the sodium selenide (111)/Bi₂Se₃O₁₀(100) interface was studied in r2SCAN+rVV10, where its interface separation energy equals 0.436 J m⁻², its shortest distance across the interface equals 2.23 Å and its interfacial dipole energy equals -2.32 eV.